ZrNbSTe3 [P3m1, #156] by DFT-LDA -> volume of the conventional unit cell (Z = 1) 143.5 Å³
NbSe (niobium monoselenide) [P4/nmm, #129] by r2SCAN+rVV10 -> volume of the conventional unit cell (Z = 2) 76.64 Å³, volume per atom 19.16 Å³
ordered In0.5Ga0.5As [Cmmm, #65] by DFT (PBEsol) -> volume of the conventional unit cell 322.0 Å³, number of atoms in the cell 16, volume per atom 20.13 Å³
B1 yttrium nitride by MACE-MPA-0+D3(BJ) (machine-learned potential) -> volume of the conventional unit cell 116.1 Å³, number of atoms in the cell 8, volume per atom 14.51 Å³